DFT results

* Y2AsO (Pmmn): r2SCAN+rVV10, from the elastic constants longitudinal elastic wave velocity of the polycrystalline aggregate 5.51 km s⁻¹, vt (polycrystal) 3.11 km s⁻¹, Debye characteristic temperature from elastic data 369 K
* A-site-ordered perovskite Cr4Cu3LaO12: r2SCAN+U, from the elastic constants longitudinal elastic wave velocity of the polycrystalline aggregate 7.91 km s⁻¹, vt (polycrystal) 4.46 km s⁻¹, Debye characteristic temperature from elastic data 690 K